Crystal & Space group & Functional & Inversion energy by r2SCAN (negative if inverted) [eV] \\
\hline
ZnP4 & P21/c & r2SCAN with spin-orbit coupling & 0.67 \\
Lu2GeI2 & R-3m & r2SCAN with spin-orbit coupling & 0.85 \\